formula & space group & functional & remark & result \\
\hline
LiCuO2 & C2/m, #12 & r2SCAN & - & net moment 0.00 μB/formula unit \\
Ca2AgAl3 & R-3m, #166 & r2SCAN & - & magnetic moment 0.00 μB per formula unit \\
SmTe & Fm-3m & LDA & other calculations of this phase find no net moment & net magnetic moment 5.90 μB/formula unit \\
KTiTe2 & Cm & r2SCAN+rVV10 & the magnetic order is undecided & magnetic moment 1.0 μB per formula unit \\